Calculated properties

Crystal, Symmetry, Method, Remark, Total spin moment [μB/formula unit]
Sr₃MgGeP₄, "Pnma, #62", r2SCAN, -, 0.00
stannite Cu₂CdSnSe₄, "I4̄2m, #121", PBEsol, -, 0.00
Y₂AlTeSeBr₅, "C2, #5", r2SCAN, -, 0.00
RbRhTe₂, "R3̄m, #166", r²SCAN+rVV10, -, 0.00
belloite (Cu(OH)Cl), -, r²SCAN+rVV10, -, 0.00
ErCo₂B₂, "Fddd, #70", PBE, 4f moments left out, 0.00
PbInCl7, C2/m, r²SCAN+rVV10, -, 0.00
Eu₂Rh₄Pt₃In₁₆, "Cmmm, #65", PBE+U, another spin order may be lower, 14.35
ScFeB2O6, R-3, HSE06, not the ground state, 5.0
Sc₆Zn₂In, "Immm, #71", r2SCAN, -, 0.00
ZnPo, "F4̄3m, #216", r²SCAN+rVV10, -, 0.00
Ca2OSe, P4/nmm, r²SCAN+rVV10, -, 0.00
Y₂AuSn, "Amm2, #38", r²SCAN+rVV10, -, 0.00
Rb₃ZnH₅, "I4/mcm, #140", r2SCAN, -, 0.00
MgSc₅Ti₁₃N₂₀, "P1, #1", r2SCAN, -, 0.00
U₂Pd₂In, "P4/mbm, #127", PBEsol, other calculations of this phase find no net moment, 4.21